Simulation summary

Ag2SSnTe2 in P3m1 | PBEsol | N(E) within ~0.2 eV of EF: 0.605 states/eV per atom
HfPd6Sn in P4/mmm | HSE06 | N(E) within ~0.2 eV of EF: 0.158 states/eV per atom